Compound; Space group; Functional; Transparency bandwidth above the lowest plasmon energy [eV]; Hyperbolic bandwidth [eV]; CIELAB chroma C*ab; CIELAB lightness; CIELAB red–green component; CIELAB yellow-blue coordinate b*
NaTh2S6; Pmm2; r²SCAN+rVV10; 0.68; 1.34; 7; 46; 1; -7
Y2PBr2; R-3m; r²SCAN+rVV10; 0.64; 1.33; 18; 51; -8; -17
Cs4CdC16; P-3m1; r2SCAN; 0.20; 0.12; 43; 38; 43; 6
BaPtBi; P-6m2; r²SCAN+rVV10; 0.00; 0.00; 15; 73; -3; 14
Sr2TaReO6; Fm-3m; r2SCAN; 1.03; 0.00; 30; 51; 0.00; -30